r2SCAN shifted to the HSE06 gap predicts that Cs2RbPuO5 (Immm) has a direct optical absorption onset E$_{onset}$ at 1 μm⁻¹ of 3.33 eV, a calculated E$_{onset}$ − E$_g$ of 0.22 eV, a direct optical absorption onset E$_{onset}$ at 10 μm⁻¹ of 3.43 eV, an absorption coefficient at 589 nm from direct transitions of 0.00 per μm and an ideal PCE at 0.5 μm absorber thickness (direct transitions only) of 2.1 %.